First-principles data

crystal, system, method, remark, computed largest gap near EF [eV], experimental value
ilmenite-type magnesium metasilicate, "substitutional ruthenium on the silicon site (RuSi), 1 out of 14", HSE06, doubtful, 2.533, "undoped MgSiO3 (enstatite, Pbca): band gap = 8.8 eV (300 K, normal-incidence specular reflectance)"